Compound	Space group	Functional	Ratio of absorption cross-section to particle volume for a small sphere suspended in water at wavelengths of 400 to 700 nm [μm²/μm³]	Ratio of absorption cross-section to particle volume for a small sphere suspended in water at wavelengths of 700 to 1350 nm [μm²/μm³]
hexagonal Ge3La	P63/mmc	r2SCAN	11	2.8